Within r²SCAN, cubic Cd2Ru2O7 [Fd-3m, cubic] is found to have a density of 6.88 g/cm³, an energy above competing phases of -99 meV/atom and a cohesive energy of 4.36 eV/atom.

orthorhombic scandium disilicide (ScSi2) [Cmcm, orthorhombic] was studied in r²SCAN, where its density equals 3.327 g/cm³, its mean distance to the nearest neighbour equals 2.571 Å, its lattice constant a equals 3.740 Å, its lattice constant b equals 14.71 Å, its lattice constant c equals 3.669 Å and its mean distance from the Sc site to its 10 nearest neighbours equals 2.818 Å.

rhombohedral Lu2Ti2O5Se2 [R3m, rhombohedral] was studied in r²SCAN, where its density equals 6.56 g/cm³, its energy above competing phases equals 207 meV/atom, its cohesive energy equals 6.24 eV/atom and its states at Fermi level equals 0.08 per eV per atom.

hexagonal W4Ge3 [P63/mmc, hexagonal] was studied in r²SCAN, where its density equals 13.94 g/cm³, its energy above competing phases equals 338 meV/atom, its cohesive energy equals 5.88 eV/atom and its states at Fermi level equals 0.35 per eV per atom.